DFT results

AlGaCdTeS₃ (space group P1)
functional: r²SCAN + spin-orbit coupling
VB spin splitting: 33 meV
conduction-band spin splitting: 0.00 meV
conduction band spin splitting parameter α_c: 0.18 eV Å

In₂BiCsCl₆ (space group R3)
functional: r²SCAN + spin-orbit coupling
VB spin splitting: 14 meV
conduction-band spin splitting: 130 meV
conduction band spin splitting parameter α_c: 0.49 eV Å

Sn4SeS3 (space group Pmn21)
functional: r²SCAN + spin-orbit coupling
VB spin splitting: 5 meV
conduction-band spin splitting: 0.00 meV

bismuth orthoborate (space group P2/c)
functional: r²SCAN + spin-orbit coupling
VB spin splitting: 0.00 meV
linear spin-splitting coefficient for holes: 0.00 eV Å
conduction-band spin splitting: 0.00 meV
conduction band spin splitting parameter α_c: 0.00 eV Å

Sn₂RhCoTa₂ (space group Pm)
functional: r²SCAN + spin-orbit coupling
VB spin splitting: 0.00 meV
linear spin-splitting coefficient for holes: 0.08 eV Å
conduction-band spin splitting: 0.00 meV
conduction band spin splitting parameter α_c: 0.07 eV Å

CaLi₂GeSe₄ (space group I-42m)
functional: r²SCAN + spin-orbit coupling
VB spin splitting: 0.00 meV
linear spin-splitting coefficient for holes: 0.07 eV Å
conduction-band spin splitting: 0.00 meV

strontium thioindate (space group Fddd)
functional: r²SCAN + spin-orbit coupling
VB spin splitting: 0.00 meV
linear spin-splitting coefficient for holes: 0.00 eV Å
conduction-band spin splitting: 0.00 meV
conduction band spin splitting parameter α_c: 0.00 eV Å

La₂SrTe₄ (space group I-42d)
functional: r²SCAN + spin-orbit coupling
VB spin splitting: 0.00 meV
conduction-band spin splitting: 0.00 meV
conduction band spin splitting parameter α_c: 0.06 eV Å

C₃₀H₃₀O₄ (space group P-1)
functional: r²SCAN + spin-orbit coupling
VB spin splitting: 0.00 meV
linear spin-splitting coefficient for holes: 0.00 eV Å
conduction-band spin splitting: 0.00 meV
conduction band spin splitting parameter α_c: 0.00 eV Å

Cd₂Cs₃Br₅Cl₂ (space group I4/mmm)
functional: r²SCAN + spin-orbit coupling
VB spin splitting: 0.00 meV
linear spin-splitting coefficient for holes: 0.00 eV Å
conduction-band spin splitting: 0.00 meV
conduction band spin splitting parameter α_c: 0.00 eV Å

YAg5Se4 (space group Immm)
functional: r²SCAN + spin-orbit coupling
VB spin splitting: 0.00 meV
linear spin-splitting coefficient for holes: 0.00 eV Å
conduction-band spin splitting: 0.00 meV
conduction band spin splitting parameter α_c: 0.00 eV Å

ScLa₂LiS₅ (space group Cmc2₁)
functional: r²SCAN + spin-orbit coupling
VB spin splitting: 0.00 meV
linear spin-splitting coefficient for holes: 0.15 eV Å
conduction-band spin splitting: 0.00 meV